DFT (r2SCAN) predicts that BaCoRuGe2 [I-4m2] has a dNN(Co–Ge) of 2.37 Å, a dNN(Ru–Ge) of 2.37 Å and a dNN(Ba–Ge) of 3.46 Å.

DFT (r2SCAN) gives Sr2Se3O8 [P-1] a dNN(Se–O) of 1.64 Å and a dNN(Sr–O) of 2.46 Å.

r2SCAN+U predicts that α-CoV2O6 [C2/m] has a dNN(V–O) of 1.67 Å and a dNN(Co–O) of 1.99 Å.

r2SCAN+rVV10 gives SrCuBi [P63/mmc] a dNN(Cu–Bi) of 2.66 Å and a dNN(Sr–Bi) of 3.46 Å.

r2SCAN+rVV10 predicts that Sn2RbBrCl4 [I4/mcm] has a dNN(Sn–Cl) of 2.58 Å, a dNN(Sn–Br) of 3.02 Å and a dNN(Rb–Cl) of 3.46 Å.

DFT (r2SCAN) predicts that ZnPtPdMg [I-4m2] has a dNN(Mg–Pd) of 2.69 Å, a dNN(Mg–Pt) of 2.69 Å and a dNN(Pd–Zn) of 2.69 Å.